Computed values

MACE-MPA-0+D3(BJ) (machine-learned potential) gives Bi3SbSe4Cl4 (Cm, monoclinic) a unit-cell volume (24 atoms) of 709.7 Å³.

BEEF-vdW predicts that SnGe2C (R3m, rhombohedral) has a unit-cell volume (hexagonal axes, 12 atoms) of 244.5 Å³.

DFT-r2SCAN gives Li2La3CmSb2O12 (P1, triclinic) a unit-cell volume (20 atoms) of 255.6 Å³ and a volume per atom of 12.78 Å³.

DFT-r2SCAN gives LiPt2 (R-3m, rhombohedral) a unit-cell volume (hexagonal axes) of 129.8 Å³ and a number of formula units Z of 3.

r²SCAN+rVV10 predicts that Pb6SeS2Br6 (C2/m, monoclinic) has a unit-cell volume of 952.6 Å³ and a number of formula units Z of 2.

SevenNet-0 (machine-learned potential) gives KMgBi (P4/nmm) a unit-cell volume (6 atoms) of 211.8 Å³.

SCAN gives LaPtIrP2 (I-4m2, tetragonal) a unit-cell volume (Z = 2) of 176.0 Å³.

DFT-r2SCAN predicts that YZrFe4 (F-43m, cubic) has a unit-cell volume (Z = 4) of 378.0 Å³.

r²SCAN+rVV10 predicts that K8OI3Cl3 (R-3m, rhombohedral) has a unit-cell volume (hexagonal axes, 45 atoms) of 1672 Å³.

DFT-PBEsol gives Hf2Zr2Pt3Au (P1, triclinic) a unit-cell volume of 296.4 Å³ and a number of formula units Z of 2.

DFT-r2SCAN gives Ga2Te3 (Imm2, orthorhombic) a unit-cell volume of 322.8 Å³ and a number of formula units Z of 2.

SevenNet-0 (machine-learned potential) predicts that LiMg2Mn3O8 (R3m, rhombohedral) has a unit-cell volume (hexagonal axes) of 448.1 Å³ and a number of atoms in the cell of 42.

HISS predicts that Mo2Ag2Cu (I4mm, tetragonal) has a unit-cell volume (Z = 2) of 151.7 Å³ and a volume per atom of 15.17 Å³.

DFT-r2SCAN gives K3Pd8Hg (R-3m, rhombohedral) a unit-cell volume (hexagonal axes, Z = 3) of 720.7 Å³.

rSCAN predicts that Au3Zn (P-6m2, hexagonal) has a unit-cell volume of 67.13 Å³ and a number of formula units Z of 1.

DFT-r2SCAN gives bcc Al a unit-cell volume of 32.23 Å³, a number of atoms in the cell of 2 and a volume per atom of 16.12 Å³.

DFT (LDA) gives Si (P43212, tetragonal) a unit-cell volume (12 atoms) of 211.5 Å³.

DFT-r2SCAN gives LuScTi4Ni8Pd10 (P4mm, tetragonal) a unit-cell volume of 329.8 Å³, a number of formula units Z of 1 and a volume per atom of 13.74 Å³.

TPSS predicts that MgAl2Se4 (I-4, tetragonal) has a unit-cell volume (Z = 2) of 362.2 Å³.

DFT-r2SCAN gives ZrNb2O5 (P-1, triclinic) a unit-cell volume of 403.5 Å³ and a number of atoms in the cell of 32.

MACE-MPA-0+D3(BJ) (machine-learned potential) gives Sb4S3Te3 (Cm) a unit-cell volume of 552.6 Å³ and a number of formula units Z of 2.

DFT-r2SCAN predicts that CuCd2ScTe4 (R-3m, rhombohedral) has a unit-cell volume (hexagonal axes) of 816.2 Å³, a number of atoms in the cell of 24 and a volume per atom of 34.01 Å³.

SevenNet-l3i5 (machine-learned potential) predicts that BiVF6 (R-3, rhombohedral) has a unit-cell volume (hexagonal axes, 24 atoms) of 421.8 Å³ and a volume per atom of 17.58 Å³.

DFT-r2SCAN gives Al8C2S5O3 (P1, triclinic) a unit-cell volume of 292.1 Å³, a number of atoms in the cell of 18 and a volume per atom of 16.23 Å³.